Formula	Space group	Method	Result
CsI$_3$	R$\bar{3}$m, #166	HISS	unit cell volume (hexagonal axes, Z = 3) 583.2 Å³
AuInTe2	I-42m	r2SCAN+rVV10	unit cell volume 533.8 Å³; number of formula units Z 4
InAl$_2$PAs$_2$	Immm, #71	DFT-HSE06	unit cell volume 226.6 Å³; number of formula units Z 2
CoFe	Cmmm	PET-OMat-S (machine-learned potential)	unit cell volume 45.57 Å³; number of formula units Z 2
MgGaIO6	P312	r2SCAN+rVV10	unit cell volume (9 atoms) 92.34 Å³
MgNiO2	P4/mmm	r2SCAN+rVV10	unit cell volume 36.12 Å³; number of atoms in the cell 4
TiAs$_2$	I4/mcm, #140	DFT-r2SCAN	unit cell volume 208.7 Å³; number of atoms in the cell 12; volume per atom 17.39 Å³
Ru3Ir2ZnSi4	C2/m	DFT-r2SCAN	unit cell volume (Z = 4) 508.0 Å³
SrSnSb$_2$O$_8$	C2/m, #12	DFT-PBEsol	unit cell volume (24 atoms) 361.6 Å³; volume per atom 15.07 Å³
Ca$_2$MgWN$_4$	Pmn2$_1$, #31	DFT-r2SCAN	unit cell volume 246.2 Å³; number of formula units Z 2
TaNb3N4	Pm	DFT-PBE	unit cell volume (8 atoms) 104.5 Å³
InAlSe$_3$	R3c, #161	DFT-PBEsol	unit cell volume (hexagonal axes) 680.2 Å³; number of formula units Z 6
CsCl-type YAl	-	DFT-r2SCAN	unit cell volume (Z = 1) 46.73 Å³; volume per atom 23.36 Å³
Ca$_4$As$_2$HBr	R$\bar{3}$m, #166	rev-vdW-DF2	unit cell volume (hexagonal axes, Z = 3) 601.3 Å³
rutile-type RuO$_2$	-	SevenNet-l3i5 (machine-learned potential)	unit cell volume (Z = 2) 64.81 Å³; volume per atom 10.80 Å³
Zr6CAs	R-3	DFT-r2SCAN	unit cell volume (hexagonal axes, Z = 3) 486.1 Å³
Sc$_5$Ga$_2$Te	I4/mcm, #140	DFT-r2SCAN	unit cell volume 688.0 Å³; number of formula units Z 4
CuBiTe$_3$	Cmc2$_1$, #36	MACE-MPA-0 (machine-learned potential)	unit cell volume (20 atoms) 658.5 Å³; volume per atom 32.92 Å³
Rb$_3$Sb$_2$Br$_9$	P$\bar{3}$m1, #164	r2SCAN+D4	unit cell volume (14 atoms) 511.6 Å³
CaIn$_2$Si$_2$	C2/m, #12	PET-MAD-S 1.6 (machine-learned potential)	unit cell volume (Z = 2) 245.6 Å³; volume per atom 24.56 Å³
V$_3$Te$_3$I	P3m1, #156	r2SCAN+D4	unit cell volume (7 atoms) 182.7 Å³; volume per atom 26.10 Å³
Na$_4$HgAs$_2$	R$\bar{3}$m, #166	r2SCAN+rVV10	unit cell volume (hexagonal axes, 21 atoms) 579.8 Å³
In$_2$GaPAs$_2$	Cm, #8	DFT-PBEsol	unit cell volume 608.1 Å³; number of atoms in the cell 24
Ti$_2$Fe$_3$Be	P6$_3$/mmc, #194	DFT-r2SCAN	unit cell volume 147.8 Å³; number of atoms in the cell 12